{"compound": "VSO4", "space_group": "Cmcm", "method": "HSE", "κ-weighted median phonon MFP (HSE06, BTE, 300 K) [nm]": 31.6, "fractional four-phonon scattering rate Γ4/Γ_tot of heat-carrying phonons at 300 K from the HSE06 Boltzmann transport equation (BTE) [%]": 10.7, "fraction of bulk lattice thermal conductivity retained at a grain size of 50 nm at 300 K (HSE06) [%]": 57.1}
{"compound": "spinel Fe2GeO4", "method": "HSE", "κ-weighted median phonon MFP (HSE06, BTE, 300 K) [nm]": 40.4, "fractional four-phonon scattering rate Γ4/Γ_tot of heat-carrying phonons at 300 K from the HSE06 Boltzmann transport equation (BTE) [%]": 3.4}
{"compound": "BaAl2Si2O8", "space_group": "P21/c", "method": "HSE", "κ-weighted median phonon MFP (HSE06, BTE, 300 K) [nm]": 35.8, "fractional four-phonon scattering rate Γ4/Γ_tot of heat-carrying phonons at 300 K from the HSE06 Boltzmann transport equation (BTE) [%]": 8.1, "κph at 300 K along the most thermally conductive direction, from the BTE at the HSE06 level [W/(m·K)]": 3.49}